Simulation summary

Q: What does DFT-PBEsol give for Sn3Ge3Si2C4 (P1)?
A: The volume of the unit cell is 201.4 Å³, the number of formula units Z is 1 and the volume per atom is 16.79 Å³.

Q: What does DFT-HSE06 give for MoIrRuNb (Pmmm)?
A: The unit cell volume (Z = 1) is 59.90 Å³.

Q: What does DFT-PBEsol give for KRbTe (F-43m)?
A: The unit cell volume is 567.7 Å³ and the number of formula units Z is 4.

Q: What does DFT-PBEsol give for Ni2Ag3Ti3 (R-3m)?
A: The unit cell volume (hexagonal axes, Z = 3) is 354.3 Å³.

Task: estimate the HSE12s result for Ir4Mn5 (I4/mmm) (remark: not the ground state; doubtful).
Answer: unit cell volume 278.1 Å³, number of formula units Z 2 and volume per atom 15.45 Å³

Task: estimate the DFT-PBEsol result for Fe2CrCSn (P4/mmm).
Answer: cell volume (5 atoms) 56.71 Å³

Q: What does OFR2 give for Ag2InSb (Pmmm) (remark: doubtful: it relaxed to a cell whose proportions differ from the given one's by over 8%)?
A: The cell volume V (4 atoms) is 90.39 Å³.

Task: estimate the DFT-r2SCAN result for Ru12Hf4C3 (P4/mmm).
Answer: unit-cell volume (19 atoms) 261.2 Å³